DFT results

* ZrIrAs in P4/nmm, no. 129: OFR2 unit cell volume (6 atoms) 119.1 Å³
* Cs2BiF6 in P-3m1: PBEsol unit cell volume (9 atoms) 182.7 Å³
* ordered Mg0.5Hg0.5Se in I-42d, no. 122: r2SCAN+rVV10 unit cell volume (16 atoms) 438.7 Å³
* Sr2Ni16Ga in R3m, no. 160: r2SCAN unit cell volume (hexagonal axes) 738.7 Å³, number of formula units Z 3
* Al3Ga2NP4 in Imm2, no. 44: r2SCAN unit cell volume (Z = 2) 361.9 Å³
* Ag2Au5Al2 in C2/m, no. 12: r2SCAN unit cell volume 311.2 Å³, number of formula units Z 2
* LaSn2 in P-3m1, no. 164: HSE06 unit cell volume 90.46 Å³, number of formula units Z 1, volume per atom 30.15 Å³
* Sr2La4Sn3O2 in I4/mmm: MACE-MPA-0 (machine-learned potential) unit cell volume 658.2 Å³, number of formula units Z 2, volume per atom 29.92 Å³
* PbTe in P6_3/mmc, no. 194: r2SCAN unit cell volume (4 atoms) 141.9 Å³
* Mg16SbS15 in Fmm2, no. 42: r2SCANh unit cell volume (Z = 4) 2975 Å³
* wurtzite AgBr: GFN1-xTB (tight binding) unit cell volume (4 atoms) 126.5 Å³
* Zr4Pt2Pd2Al3Ga in Imm2: PET-OMAD-S (machine-learned potential) unit cell volume 403.3 Å³, number of atoms in the cell 24
* karrooite (MgTi2O5) in Cmcm, no. 63: rigid-ion Morse (force field) unit cell volume 372.8 Å³, number of formula units Z 4
* AlGeSe in R-3m, no. 166: r2SCAN+rVV10 unit cell volume (hexagonal axes) 435.8 Å³, number of formula units Z 6
* Ag3VSe4 in P-43m, no. 215: PBE unit cell volume 239.5 Å³, number of formula units Z 1
* CuBr2 in P2_1/c, no. 14: r2SCAN+D4 unit cell volume (Z = 2) 146.6 Å³